Computed values

Calculations on C2/m CoGe(001) on P-1 Nb2Se9(001) with r2SCAN+rVV10 yield a shortest interatomic distance across the interface of 2.28 Å.